Calculated properties

| compound | symmetry | theory | result |
|---|---|---|---|
| monoclinic Ba₄CmIr₃O₁₂ | C2/m | r2SCAN | spin-orbit-corrected formation energy per atom -2.203 eV per atom |
| monoclinic Am₅CmN₆ | C2/m | r2SCAN | spin-orbit-corrected formation energy per atom -1.441 eV per atom; Fermi-level density of states g(EF) in the presence of SOC 1.14 per eV per atom |